DFT results

Within r²SCAN, CoNi12Ge3 (P4/mmm) is found to have a unit-cell volume of 175.0 Å³ and a number of formula units Z of 1.
CS2 (P42/mnm) was studied in PET-OMAD-S+D3(BJ) (machine-learned potential) (remark: doubtful: it relaxed to a cell whose proportions differ from the given one's by over 8%), where its unit-cell volume (6 atoms) equals 143.7 Å³.
Within r²SCAN, Mg2In (P-62m) is found to have a unit-cell volume (9 atoms) of 202.7 Å³.
TlCd(NO2)3 (R3) was studied in r2SCAN+rVV10, where its unit-cell volume (hexagonal axes) equals 445.8 Å³ and its number of atoms in the cell equals 33.
Within r2SCAN+rVV10, rock-salt strontium telluride (Fm-3m) is found to have a unit-cell volume (Z = 4) of 296.2 Å³.
Within GGA-PBE, Si7C6Ge (Imm2) is found to have a unit-cell volume of 323.8 Å³ and a number of formula units Z of 2.
Ga2Sb2Te5 (P-3m1) was studied in rev-vdW-DF2, where its unit-cell volume (9 atoms) equals 267.2 Å³.
Within LDA, rutile HfO2 (P42/mnm) is found to have a unit-cell volume (6 atoms) of 73.07 Å³.
ordered ZrTiGe0.5Si0.5 (P4mm) was studied in MACE-MPA-0 (machine-learned potential), where its unit-cell volume equals 107.3 Å³ and its number of atoms in the cell equals 6.
ordered Ga0.5Al0.5BAs2 (Pmm2) was studied in GGA-PBEsol, where its unit-cell volume (8 atoms) equals 146.4 Å³.
GaV3O6F2 (Pmm2) was studied in r2SCAN+U, where its unit-cell volume (12 atoms) equals 123.0 Å³.
Zn2GaO2N (Cmc2_1) was studied in HSE06, where its unit-cell volume (Z = 4) equals 283.0 Å³.